Computed values

Calculations on Hf2RuNi in No. 123 with PBEsol yield a unit-cell volume (Z = 1) of 63.88 Å³.